First-principles data

* Al9Sr5 (No. 166): r²SCAN critical tensile strain ε_c at peak stress 12 %, ideal strength under tension parallel to c 5.25 GPa